First-principles data

Al5 Nb1 Ni1 Ru5 [I-4m2]; r2SCAN; elastic stiffness constant C33: 369.8 GPa; elastic stiffness constant C44: 117.7 GPa; νH: 0.270; polycrystalline P-wave velocity: 6.812 km/s; aggregate shear-wave velocity VS: 3.822 km/s; θD from elastic constants: 532.0 K
Cd1 Cu1 O6 Se2 [P21/c]; vdW-DF-cx; calculated Eg (direct): 0.86 eV
rocksalt strontium telluride; revPBE; elastic stiffness constant C33: 67.0 GPa; elastic stiffness constant C44: 14.7 GPa; elastic stiffness constant C66: 14.7 GPa
Cr1 Mn3 O24 P6 Sn2 [P1]; r²SCAN+U; total magnetic moment per atom: 0.0 Bohr magnetons per atom
V2Ni2Rh [C2/m]; r2SCAN; magnitude of CQ(Ni): 5.96 MHz; max. NQR freq. (Ni): 2.98 MHz; Vzz(Rh): -7.36 ×10²¹ V/m²; EFG asymmetry (Rh): 0.10
Al1 Hf1 Li1 Pt1 [F-43m]; r2SCAN; ΔHf: -1.0 eV atom⁻¹
As1 C2 Si1 Zr4 [P-6m2]; r2SCAN; elastic stiffness constant C11: 269 GPa; elastic stiffness constant C12: 85.8 GPa; elastic stiffness constant C13: 118 GPa; elastic stiffness constant C33: 285 GPa; elastic stiffness constant C44: 125 GPa
non-crystalline Ga19Ge38Se43; r²SCAN+rVV10 (remark: a learned potential made the glass; this method failed its lab check; its conductivities tend to be low); Allen-Feldman thermal conductivity at 300 K: 0.239 W/(m·K); thermal diffusivity coefficient at 300 K: 0.154 mm²/s
Co1 Fe1 Ge4 [I4/mcm]; r²SCAN+SOC; magnetocrystalline anisotropy K: 1.02 MJ/m³; MAE: 0.55 meV per magnetic atom
Au7 Zn2 [P-31m], at the lattice parameters of Au7Ni2; LDA; DOS within ~0.2 eV of EF: 0.293 states/eV per atom
Fe2 Pt1 W1 [I-4m2]; r2SCAN; bare Drude plasma energy: 3.95 eV; minimum Drude plasma frequency over polarization directions: 3.30 eV; αs (opaque sample): 42 %; VLT (10 nm film): 15 %; width of the hyperbolic region: 0.00 eV; mean interband ε″ (800–2500 nm): 40
carbon nitride imide (C2HN3), absolute temperature 300 K; r2SCAN; lattice thermal conductivity κL: 170 W/(m·K); isotopically pure κph: 170 W/(m·K); lattice thermal diffusivity αL: 74 mm²/s; isochoric volumetric heat capacity: 2.32 MJ/(m³ K)
Zr3Mn8Al [P3m1]; r2SCAN; intraband plasma frequency: 1.09 eV; Fermi-surface rms average of vF: 1.05 ×10⁵ m/s; resistivity–mean free path product (ρλ): 49.8 ×10⁻¹⁶ Ω m²; min. plasma freq.: 1.01 eV; maximum Drude plasma frequency: 1.24 eV; product of bulk resistivity and mean free path (ρ0λ) along the optimal axis: 41.4 ×10⁻¹⁶ Ω m²
thallium gallium diselenide (TlGaSe2) [I4/mcm]; r²SCAN+rVV10; elastic stiffness constant C11: 53.1 GPa; elastic stiffness constant C12: 22.1 GPa; elastic stiffness constant C13: 18.8 GPa; elastic stiffness constant C33: 99.2 GPa; elastic stiffness constant C44: 16.7 GPa; elastic stiffness constant C66: 13.5 GPa
La3 Pd2 Ru1 [Cmmm]; r2SCAN; ρλ along the worst axis: 21.9 ×10⁻¹⁶ Ω m²
CaNiGa2 [Cmcm]; r2SCAN; axial strain εa (%) at a volume strain of 1%: 0.15; percentage b-axis strain at 1% volumetric strain: 0.58; percent expansion of the c axis for 1% volume expansion: 0.27
Au1 Si1 Yb1 [Imm2]; r2SCAN; elastic stiffness constant C11: 190 GPa; elastic stiffness constant C12: 55.1 GPa; elastic stiffness constant C13: 69.6 GPa; elastic stiffness constant C22: 123 GPa; elastic stiffness constant C23: 67.7 GPa; elastic stiffness constant C33: 171 GPa
skippenite (Bi2TeSe2) [R-3m], neutral Te vacancy, Te-rich; r²SCAN+rVV10; defect formation energy: 2.1 eV
Cr2 Ga1 Na1 O8 [C2/m], absolute temperature 300 K; r2SCAN; median vg of heat-carrying phonons along the direction of lowest κ: 1.4 km/s; median lifetime of heat-carrying phonons along the direction of lowest thermal conductivity: 2.8 ps
Pt1 S6 Sn1 W1 [Cm]; r²SCAN+rVV10; wavenumber of the lowest-lying optical phonon at the Brillouin zone centre (negative if imaginary): 52.82 1/cm
Eu1 Ni5 [P6/mmm]; r2SCAN; rigidity modulus: 66.2 GPa; Young's modulus of elasticity: 172 GPa; Poisson's ratio: 0.30; ρ_calc: 9.02 g/cc; bulk modulus of elasticity: 141 GPa; universal anisotropy index (5G_V/GR + KV/KR − 6): 0.25; vs measured: density 8.96 g/cm³ (CaCu5 type, X-ray density from lattice constants)
Ge2 Ni1 Pd1 Sr1 [I-4m2]; r2SCAN; number of 4p electrons per germanium atom in filled states: 3.2; Ge 4p-band center vs. EF (occupied states): -3.06 eV
ζ-Fe2N-type ditungsten carbide, Hf in dilute solid solution; r2SCAN; dissolution energy of hafnium: -1.50 eV; E_sol(Hf) at the solubility limit: 0.31 eV; volume change per Hf solute atom: 3.8 Å^3
Ce1 H1 Ni1 Sn1 [Pnma]; r2SCAN; number of 5d electrons per cerium atom in filled states: 2.3; Ce 5d-band center vs. EF (occupied states): -3.04 eV; number of 4f electrons per cerium atom in filled states: 1.2; Ce 4f-band center vs. EF (occupied states): -0.42 eV; number of 3d electrons per nickel atom in filled states: 8.8; Ni 3d-band center vs. EF (occupied states): -2.09 eV
Ag1 S1 Sb1 [Pnma]; r²SCAN+rVV10; energy above the hull (EAH): 72 meV per atom; cohesive energy (E_coh): 3.12 eV atom⁻¹; ρ_calc: 5.45 g/cc; E_form (SOC): -0.102 eV atom⁻¹
SrCaMgAg [F-43m]; r2SCAN; elastic stiffness constant C11: 38.2 GPa; elastic stiffness constant C12: 21.3 GPa; elastic stiffness constant C44: 11.0 GPa
InAsS [C2/m]; r²SCAN+D3(BJ); mean atomic volume: 26 Å^3/atom
C2H2BrN3 [Pbca]; r²SCAN+rVV10; NN H–N separation: 1.05 Å; NN C–H separation: 1.08 Å; NN C–N separation: 1.32 Å; NN C–Br separation: 1.87 Å
In8 Pd6 Sc1 [R-3]; r2SCAN; ρ_calc: 8.87 g/cc; formation energy ΔEcp relative to the most competing phases: 5 meV per atom; cohesive energy (E_coh): 3.80 eV atom⁻¹; electronic DOS g(EF): 0.27 per eV per atom
Br1 I1 [P63/mmc]; HSE06+D3(BJ) (remark: doubtful: it includes the strain energy of another functional's geometry); ΔHf: 0.2 eV atom⁻¹; vs measured: Br1 I1 (Cmc21): formation enthalpy -10.5 kJ/mol (298 K)
Ca5 Ge2 N6 [C2/c]; r2SCAN; electron Fröhlich coupling constant: 1.41; conduction-band polaron binding energy: 74 meV; electron polaron effective mass: 0.42 m0; Fröhlich electron-phonon coupling parameter for holes: 3.60; polaronic binding energy of a hole: 196 meV; mean polar LO phonon energy: 51 meV
K2PdO3 [C2/m]; r2SCAN; average distance from the K site to its 6 nearest neighbors: 2.632 Å